First-principles data

We ran r2SCAN on ZrNbIr10 [C2/m] and found that its unit cell volume (Z = 2) is 357.2 Å³.
We ran HSE06 on orthorhombic TlLuF4 [Cmcm, orthorhombic] and found that its cell volume (24 atoms) is 489.1 Å³.
When monoclinic Th2Te5 [C2/m, monoclinic] is calculated with r2SCAN+D4, the volume of the conventional unit cell is 951.2 Å³ and the number of formula units Z is 4.
We ran PBEsol on DyCuZnGa2 [I4mm] and found that its volume of the conventional unit cell (Z = 2) is 169.7 Å³.
We ran r2SCAN on tetragonal Ni2BeZn [P4/mmm, tetragonal] and found that its unit-cell volume (4 atoms) is 40.48 Å³.
When Ti5In6 [Immm] is calculated with r2SCAN+D3(BJ), the conventional cell volume is 428.8 Å³ and the number of atoms in the cell is 22.
When C6H10N3O6PZn [P-1] is calculated with r2SCAN+rVV10, the cell volume V is 501.7 Å³ and the number of formula units Z is 2.
When CeNiC2 [Amm2] is calculated with PBE, the cell volume (8 atoms) is 104.6 Å³ and the volume per atom is 13.07 Å³.